Calculated properties

## C20H17NO8S2 in P1, No. 1
r²SCAN+rVV10 results
shortest C–H distance: 1.08 angstrom
shortest O–N distance: 1.22 angstrom
shortest C–C distance: 1.38 angstrom
shortest C–O distance: 1.38 angstrom
shortest O–S distance: 1.43 angstrom